First-principles data

Task: estimate the HSE06+MBD-FI result for Pb$_{3}$Bi$_{2}$Se$_{6}$ (R-3m) (scheme: MBD-FI, parts: layers).
Answer: HSE06+MBD-FI exfoliation energy 11.1 meV/Å^2

Q: What does HSE06+MBD-FI (on r²SCAN+rVV10's structures) give for ZrSn$_{2}$O$_{4}$ (I4/mmm) (scheme: MBD-FI, parts: layers)?
A: The HSE06+MBD-FI exfoliation energy is 40.1 meV/Å^2.